Computed values

Formula, Space group, Theory, Volume per atom [A^3/atom]
orthorhombic AgAu₈Cu₂, #65, r2SCAN meta-GGA, 17.1